We ran r²SCAN on the rhombohedral CoFe6Ge(0001) surface [R-3m, no. 166] and found that its surface energy γ is 2.00 J m⁻².
We ran r2SCAN+rVV10 on the rhombohedral Ga2Rb3As2(0001) surface [R-3m, no. 166] and found that its surface energy γ is 0.13 J m⁻².
When the B2 NiMn(211) surface is calculated with r²SCAN, the surface energy γ is 2.30 J m⁻².
We ran r²SCAN on the tetragonal Ti8C2N5(001) surface [P41212, no. 92] and found that its surface energy γ is 1.76 J m⁻².
When the (0001) surface of HfSnO3 [R-3] is calculated with r2SCAN+rVV10, the surface energy γ is 0.13 J m⁻².
We ran r²SCAN on the cubic Zn2Mo3N(210) surface [P4132, no. 213] and found that its surface energy γ is 2.32 J m⁻².
We ran r²SCAN on the monoclinic Co3FeW2Ti2CaNaAs6(001) surface [Pm, no. 6] (without spin polarization) and found that its surface energy γ is 0.94 J m⁻².
When the M-neodymium orthoniobate(11-1) surface (O-terminated, with Nd beneath) is calculated with r²SCAN, the surface energy γ is 1.21 J m⁻².
We ran PBEsol on the tetragonal Pd2CoTi(101) surface [P4/mmm, no. 123] and found that its surface energy γ is 2.41 J m⁻².
We ran r²SCAN on the rhombohedral IrRuF6(0001) surface [R-3, no. 148] (terminated by half a layer of Ir, with 3 F beneath) and found that its surface energy γ is 1.00 J m⁻².
When the monoclinic RhTe3(10-1) surface [P21/c, no. 14] is calculated with r2SCAN+rVV10, the surface energy γ is 0.58 J m⁻².